First-principles data

According to r²SCAN, cubic Li-Cd-In compound Li₂CdIn (F-43m) has a conventional cell volume of 303.8 Å³ and a number of atoms in the cell of 16.
According to MACE-MPA-0 (machine-learned potential), tetragonal Ge₂SiSn (P-4m2) has a conventional cell volume of 99.98 Å³ and a number of formula units Z of 1.
At the PBEsol level, LaMn2In2B (P4/mmm) shows a conventional cell volume (Z = 1) of 104.9 Å³.
At the PBE level, tetragonal KLaZr₂O₆ (potassium lanthanum zirconium oxide) (P4/mmm) shows a conventional cell volume (10 atoms) of 143.4 Å³ and a volume per atom of 14.34 Å³.
According to PET-OMat-S (machine-learned potential), cubic Cr-Fe-Co compound CrFe₄Co (F-43m) has a conventional cell volume of 279.9 Å³ and a number of atoms in the cell of 24.
At the PBEsol level, rhombohedral ordered Mg₀.₇₅Zn₀.₂₅Te (R-3m) shows a conventional cell volume (hexagonal axes) of 600.8 Å³ and a number of atoms in the cell of 24.
According to PBEsol, monoclinic Nb₃VN₅ (niobium vanadium nitride) (Cm) has a conventional cell volume (18 atoms) of 190.1 Å³.
At the r²SCAN level, orthorhombic ordered In₀.₇₅Ga₀.₂₅P (Cmmm) shows a conventional cell volume of 316.6 Å³, a number of atoms in the cell of 16 and a volume per atom of 19.79 Å³.
According to r²SCAN, orthorhombic Mo₂PSi (Pmn2₁) has a conventional cell volume (8 atoms) of 117.2 Å³ and a volume per atom of 14.65 Å³.
At the r2SCAN+rVV10 level, monoclinic H₃NaSSe (C2/m) shows a conventional cell volume of 544.8 Å³ and a number of formula units Z of 4.
At the rVV10 level, tetragonal At₈CdMg₃ (I-42m) shows a conventional cell volume of 1043 Å³, a number of formula units Z of 2 and a volume per atom of 43.47 Å³.
At the PET-OMat-S (machine-learned potential) level, TaMoCSi (R3m) shows a conventional cell volume (hexagonal axes, Z = 3) of 163.8 Å³.